Compound	Space group	Functional	ε∞ (AMSET input)
K6MgO4	P63mc	perturbation theory (r²SCAN)	2.9